First-principles data

Task: estimate the Boltzmann equation in PBEsol result for tetragonal BeHgSn₂As₄ [I4̄2m] (temperature: 300).
Answer: average phonon linewidth-to-frequency ratio at room temperature from the Boltzmann transport equation with PBEsol 1.09 % and ratio of off-diagonal to total phonon thermal conductivity at room temperature in a PBEsol BTE calculation 1.10 %